DFT results

1. monoclinic LuYTa$_2$O$_8$ (No. 3), with the lattice vectors of LaYTa$_2$O$_8$: DFT (PBEsol) minimum optical phonon frequency ω$_{min}$ at the Γ point (imaginary modes negative) 56.28 cm⁻¹, average ε$_∞$ 4.671, zero-frequency electronic refractive index (directional average) 2.161
2. tetragonal Rb$_2$CaMgAs$_2$ (No. 115): PET-OMat-S (machine-learned potential) minimum optical phonon frequency ω$_{min}$ at the Γ point (imaginary modes negative) 58.65 cm⁻¹
3. orthorhombic Cd$_2$Pb$_3$S$_3$Se$_2$ (No. 44): r2SCAN meta-GGA minimum optical phonon frequency ω$_{min}$ at the Γ point (imaginary modes negative) -41.93 cm⁻¹
4. CsRb2P (Fm-3m): HSE06 hybrid DFT minimum optical phonon frequency ω$_{min}$ at the Γ point (imaginary modes negative) 57.70 cm⁻¹
5. tetragonal LaRh$_2$NiB (No. 123): HSE06 hybrid DFT minimum optical phonon frequency ω$_{min}$ at the Γ point (imaginary modes negative) 98.33 cm⁻¹
6. tetragonal LaIr$_5$Al$_2$ (No. 139): HSE06 hybrid DFT minimum optical phonon frequency ω$_{min}$ at the Γ point (imaginary modes negative) 71.42 cm⁻¹
7. trigonal CV$_2$ (No. 164): DFT-LDA minimum optical phonon frequency ω$_{min}$ at the Γ point (imaginary modes negative) 223.3 cm⁻¹
8. rhombohedral ordered InAs$_{0.4}$Sb$_{0.6}$ (No. 160), biaxial ε$_∥$ = -0.75%, (11$\bar{2}$0) plane: r2SCAN meta-GGA minimum optical phonon frequency ω$_{min}$ at the Γ point (imaginary modes negative) 26.51 cm⁻¹
9. rhombohedral ordered CdSe$_{0.5}$Te$_{0.5}$ (No. 166): DFT (PBEsol) minimum optical phonon frequency ω$_{min}$ at the Γ point (imaginary modes negative) 35.37 cm⁻¹
10. alpha-hexacelsian (BaAl$_2$Si$_2$O$_8$): r2SCAN meta-GGA minimum optical phonon frequency ω$_{min}$ at the Γ point (imaginary modes negative) 85.27 cm⁻¹
11. tetragonal Ca$_2$PtGaN (No. 123): r2SCAN meta-GGA minimum optical phonon frequency ω$_{min}$ at the Γ point (imaginary modes negative) 31.72 cm⁻¹
12. tetragonal NbAu$_2$ (No. 139): DFT (PBEsol) minimum optical phonon frequency ω$_{min}$ at the Γ point (imaginary modes negative) 134.4 cm⁻¹
13. tetragonal Cu$_2$CdSnTe$_4$ (No. 121), +1.6% strain applied along the [001] axis: r2SCAN meta-GGA minimum optical phonon frequency ω$_{min}$ at the Γ point (imaginary modes negative) 44.66 cm⁻¹
14. Ba4CdTe5 (I4/mmm), on the lattice of Ba4SrTe5: DFT (PBEsol) minimum optical phonon frequency ω$_{min}$ at the Γ point (imaginary modes negative) -82.86 cm⁻¹
15. tetragonal Li$_2$GaBO$_4$ (No. 82): MACE-MPA-0 (machine-learned potential) minimum optical phonon frequency ω$_{min}$ at the Γ point (imaginary modes negative) 247.4 cm⁻¹
16. CaSnTeO6 (P312): r2SCAN meta-GGA minimum optical phonon frequency ω$_{min}$ at the Γ point (imaginary modes negative) 128.9 cm⁻¹, c-axis κ$_{lat}$ at room temperature 4.994 W/(m·K), orientation-averaged phonon thermal conductivity at room temperature for isotopically pure material 10.10 W/(m·K)
17. rhombohedral Ti$_3$Mo$_2$ (No. 166), biaxial ε$_∥$ = +1%, (0001) plane: r2SCAN meta-GGA minimum optical phonon frequency ω$_{min}$ at the Γ point (imaginary modes negative) 149.3 cm⁻¹
18. rhombohedral NbTe$_2$ (No. 160): HSE06+D3(BJ) minimum optical phonon frequency ω$_{min}$ at the Γ point (imaginary modes negative) 111.7 cm⁻¹
19. BaCaAuP (F-43m): SevenNet-l3i5 (machine-learned potential) minimum optical phonon frequency ω$_{min}$ at the Γ point (imaginary modes negative) 55.95 cm⁻¹
20. trigonal Cs$_2$Mg$_2$Si$_2$O$_7$ (No. 162): HSE06 hybrid DFT minimum optical phonon frequency ω$_{min}$ at the Γ point (imaginary modes negative) 36.63 cm⁻¹
21. NbZrS3Te (P3m1): HSE06+D3(BJ) minimum optical phonon frequency ω$_{min}$ at the Γ point (imaginary modes negative) 39.33 cm⁻¹
22. tetragonal EuC$_2$ (No. 139), (001)-plane biaxial strain: +3%, cell clamped out of plane: PET-OMat-S (machine-learned potential) minimum optical phonon frequency ω$_{min}$ at the Γ point (imaginary modes negative) 191.3 cm⁻¹
23. triclinic AuBr$_3$ (No. 2), at a pressure of 3 GPa: HSE06+D3 minimum optical phonon frequency ω$_{min}$ at the Γ point (imaginary modes negative) 46.00 cm⁻¹
24. cubic CsSrIrH$_6$ (No. 216): DFT (PBEsol) minimum optical phonon frequency ω$_{min}$ at the Γ point (imaginary modes negative) 67.35 cm⁻¹, average ε$_∞$ 3.715, zero-frequency electronic refractive index (directional average) 1.927, signed birefringence (n$_ε$ − n$_ω$) 0.000